First-principles data

La$_{3}$Au$_{2}$In (P4/mmm) | r²SCAN | unit cell volume (Z = 1): 168.9 Å³ | volume per atom: 28.15 Å³
Sr$_{3}$In$_{2}$P$_{4}$ (Pnnm) | r²SCAN | unit cell volume (18 atoms): 487.3 Å³
NiAl$_{4}$ (I4/m) | HSE | unit cell volume (Z = 2): 144.5 Å³ | volume per atom: 14.45 Å³
C$_{18}$H$_{8}$Cl$_{4}$O$_{2}$ (C2/c) | r²SCAN+rVV10 | unit cell volume (128 atoms): 1531 Å³ | volume per atom: 11.96 Å³
In$_{2}$PSb (R3m) | MACE-MPA-0+D3(BJ) (machine-learned potential) | unit cell volume (hexagonal axes): 719.8 Å³ | number of formula units Z: 6
Hf1 Nb1 O6 Sn2 (#225) | MACE-MPA-0 (machine-learned potential) | unit cell volume: 561.4 Å³ | number of formula units Z: 4
Ge2 Pt1 Ru1 Si2 (#166) | GGA-PBEsol | unit cell volume (hexagonal axes, 18 atoms): 293.5 Å³
SiSe2 (Fdd2) | r²SCAN+rVV10 | unit cell volume (72 atoms): 1983 Å³
Mg$_{4}$Au$_{4}$Al$_{3}$Ga (P$\bar{4}$3m) | HSE | unit cell volume: 240.0 Å³ | number of formula units Z: 1
MgZn$_{2}$O$_{3}$ (P3m1) | GGA-PBEsol | unit cell volume (Z = 1): 71.12 Å³
CaScHf2N4 (Imma) | PET-MAD-S 1.6 (machine-learned potential) | unit cell volume (32 atoms): 388.7 Å³
Ba2MgN6C6O6 (R-3) | SevenNet-l3i5 (machine-learned potential) | unit cell volume (hexagonal axes): 750.6 Å³ | number of atoms in the cell: 63
In$_{5}$P$_{3}$Sb$_{2}$ (I$\bar{4}$m2) | GGA-PBEsol | unit cell volume: 576.7 Å³ | number of atoms in the cell: 20
Zr2InAs (R3m) | mBEEF | unit cell volume (hexagonal axes, Z = 3): 265.6 Å³
Sr2BaCa3N2Sb2 (Fmmm) | vdW-DF2 | unit cell volume: 1118 Å³ | number of atoms in the cell: 40 | volume per atom: 27.96 Å³
Y$_{2}$CrMoCSi$_{2}$ (Cm) | r²SCAN+rVV10 | unit cell volume (14 atoms): 232.4 Å³